First-principles data

Task: estimate the GW (G0W0@HSE06) result for tetragonal Cd2InTlF4Cl2 (space group I4mm, no. 107) (P = 4 GPa).
Answer: calculated VBM–CBM gap 4.00 eV

Task: estimate the hybrid DFT (HSE06) result for cubic PuNaCs2Br6 (space group Fm-3m, no. 225).
Answer: calculated smallest direct band-gap energy Eg,dir 3.56 eV

Task: estimate the DFT (r2SCAN) result for Na2MnInS4 (space group P2/m).
Answer: calculated band gap in the semiconducting spin channel 1.74 eV

Q: What does r2SCAN+rVV10 give for trigonal Ag3LuBr6 (space group P321, no. 150)?
A: The atomic volume is 27.0 Å3/atom.

Q: What does r2SCAN+rVV10 give for monoclinic NpAc2Na3Te6 (space group C2/m, no. 12)?
A: The Np–Te nearest-neighbor distance is 3.19 angstrom, the Na–Te nearest-neighbor distance is 3.23 angstrom and the Ac–Te nearest-neighbor distance is 3.30 angstrom.

Task: estimate the RS-DDH result for trigonal YCsS2O8 (space group P-3m1, no. 164).
Answer: calculated VBM–CBM gap 9.52 eV

Q: What does hybrid DFT (HSE06) give for orthorhombic ZrMg2GeN4 (space group Pmn2_1, no. 31)?
A: The calculated direct band gap is 4.210 eV.

Task: estimate the r2SCAN+SOC result for orthorhombic Al4Sb3Se (space group Pmm2, no. 25).
Answer: DOS within ~0.2 eV of EF 0.244 states/eV per atom

Q: What does r2SCAN+rVV10 give for orthorhombic Hg2Ni2Tm3 (space group Cmmm, no. 65)?
A: The heat of formation is -0.57 eV/atom.

Task: estimate the DFT (r2SCAN) result for rhombohedral TiScP2 (space group R-3m, no. 166).
Answer: ε1 at 633 nm 5.9 and dielectric loss factor ε″ at 633 nm wavelength 14

Task: estimate the hybrid DFT (HSE06) result for the (1 1 0) facet of orthorhombic CdHg2SeS2 (space group Cmc2_1, no. 36) (HgCdSeS termination above HgCdSeS, from the bulk band edges).
Answer: surface electron affinity 5.23 eV

Q: What does DFT (r2SCAN) give for the (010) surface of Mn2Fe5 (space group P-1) (10.6 Å film)?
A: The net magnetic moment μ is 3.08 Bohr magnetons per atom.

Task: estimate the HSE06+SOC result for tetragonal Cu2MoS4 (copper(I) tetrathiomolybdate) (space group P-42m, no. 111).
Answer: intrinsic conductivity normalised by the relaxation time τ at 900 K 0.00015 ×10¹⁸ per Ω m s

Q: What does DFT (r2SCAN) give for NaCuTiS3 (space group Pnma)?
A: The calculated VBM–CBM gap is 0.29 eV.

Task: estimate the DFT (r2SCAN) result for LaSc2Zr (space group R3m).
Answer: lightness (L*) 83, color coordinate a* 1, CIELAB b* (+ yellow, − blue) -1 and CIELAB chroma C* 2

Task: estimate the N12 result for tetragonal TaK2SCl5 (space group I4mm, no. 107).
Answer: average electronic part of the relative permittivity 3.210, mean long-wavelength refractive index 1.792 and extraordinary minus ordinary refractive index 0.065